Simulation summary

Na6GeTe in P-6m2 by PET-OMat-S (machine-learned potential) => conventional cell volume (Z = 1) 236.7 Å³
HeCoF3 in P4/mbm by HSE => conventional cell volume (Z = 2) 111.8 Å³
Sn₄Zn₄S₇Se in P3m1 by rev-vdW-DF2 => conventional cell volume 416.1 Å³, number of formula units Z 1
Sn₃Mo₃C₄Ge₂ in P3m1 by r2SCAN+rVV10 => conventional cell volume 197.8 Å³, number of formula units Z 1, volume per atom 16.48 Å³
ordered In₀.₅Ga₁.₅AsN in Pm by HSE => conventional cell volume (8 atoms) 139.8 Å³
CuAl2-type Ta₂Ni by mBEEF => conventional cell volume (12 atoms) 179.6 Å³
MoWCu₂Rh₂ in Imm2 by r²SCAN => conventional cell volume 164.5 Å³, number of formula units Z 2
Sc₂BGe₂ in I4/mmm by r²SCAN => conventional cell volume (10 atoms) 192.5 Å³
ordered Sc₀.₈₇₅Ga₀.₁₂₅N in C2/m by PET-OMat-S (machine-learned potential) => conventional cell volume (32 atoms) 363.1 Å³
ScHfIr4 in F-43m by SCAN => conventional cell volume (24 atoms) 381.7 Å³
Cu₄Hg₂SiGeS₈ in Pm by LDA => conventional cell volume 297.7 Å³, number of formula units Z 1
HfRuN2 in P-3m1 by GGA-PBE => conventional cell volume 44.28 Å³, number of atoms in the cell 4, volume per atom 11.07 Å³